Computed values

Crystal, Symmetry, Theory, Result
Ag3AuCd2O8, P-1, r2SCAN meta-GGA, unit-cell volume 175.2 Å³; number of atoms in the cell 14; volume per atom 12.52 Å³
Te2Se, R3m, PET-MAD-S 1.6+D3(BJ) (machine-learned potential), "unit-cell volume (hexagonal axes, Z = 3) 275.6 Å³"
Sb2Te3, R-3m, PBE+D3(BJ), "unit-cell volume (hexagonal axes, Z = 3) 471.8 Å³"
ErNbC2, R-3m, MACE-MPA-0 (machine-learned potential), "unit-cell volume (hexagonal axes, 12 atoms) 157.4 Å³"
BaCaNb2O6, P4/mmm, DFT (PBEsol), unit-cell volume 131.0 Å³; number of formula units Z 1; volume per atom 13.10 Å³
CuZnMnGaO4, I-4, HSEsol, unit-cell volume 189.8 Å³; number of formula units Z 2; volume per atom 11.86 Å³
FeSi14H12, P3, r2SCAN meta-GGA, unit-cell volume (Z = 1) 403.1 Å³
BaSc2TiO6, R32, MACE-MPA-0 (machine-learned potential), "unit-cell volume (hexagonal axes, Z = 3) 409.6 Å³; volume per atom 13.65 Å³"
B24C3O2, Cm, r2SCAN+rVV10, unit-cell volume 420.5 Å³; number of formula units Z 2; volume per atom 7.250 Å³
Mn3Co3Al5Ge, Cmm2, DFT (PBEsol), unit-cell volume (Z = 2) 286.6 Å³; volume per atom 11.94 Å³
RuNiPt4, Amm2, r2SCAN meta-GGA, unit-cell volume 174.7 Å³; number of atoms in the cell 12
S, P3221, rev-vdW-DF2, unit-cell volume (9 atoms) 210.8 Å³; volume per atom 23.42 Å³
CaBe3O4, P-62c, r2SCAN meta-GGA, unit-cell volume (Z = 2) 156.0 Å³
NiPtGe, F-43m, DFT-LDA, unit-cell volume 173.4 Å³; number of atoms in the cell 12; volume per atom 14.45 Å³
WC-type vanadium carbide, -, DFT (PBE), unit-cell volume 18.63 Å³; number of formula units Z 1
V5Mo3, P4/mmm, DFT (PBEsol), unit-cell volume 110.0 Å³; number of formula units Z 1